{"formula": "Gd2O2Te (gadolinium oxytelluride)", "sg": "I4/mmm", "xc": "HSE06 hybrid DFT", "electronic permittivity": 6.22, "refractive index": 2.49, "birefringence": 0.278, "reflectance below the gap": 0.183, "electronic polarisability [Å³ per formula unit]": 15.0}
{"formula": "RbVCl3", "sg": "P63/mmc", "xc": "HSE06 hybrid DFT", "electronic permittivity": 2.93, "refractive index": 1.71, "birefringence": 0.115, "reflectance below the gap": 0.069, "electronic polarisability [Å³ per formula unit]": 11.8}
{"formula": "Ag3AsS4 (silver tetrathioarsenate)", "sg": "I-42m", "xc": "r2SCAN meta-GGA", "remark": "has imaginary modes", "electronic permittivity": 8.03, "refractive index": 2.83, "birefringence": 0.052, "reflectance below the gap": 0.229, "electronic polarisability [Å³ per formula unit]": 30.4, "highest polar longitudinal frequency [cm-1]": 381}
{"formula": "schafarzikite-type NiSb2O4", "xc": "HSE06 hybrid DFT", "electronic permittivity": 4.53, "refractive index": 2.13, "birefringence": 0.058, "reflectance below the gap": 0.130, "electronic polarisability [Å³ per formula unit]": 13.7}
{"formula": "melilite-type Ba2FeGe2O7", "xc": "HSE06 hybrid DFT", "electronic permittivity": 3.04, "refractive index": 1.74, "birefringence": 0.002, "reflectance below the gap": 0.073, "electronic polarisability [Å³ per formula unit]": 19.2}
{"formula": "MgNiO2", "sg": "R-3m", "xc": "HSE06 hybrid DFT", "electronic permittivity": 3.77, "refractive index": 1.94, "birefringence": 0.029, "reflectance below the gap": 0.103, "electronic polarisability [Å³ per formula unit]": 4.23}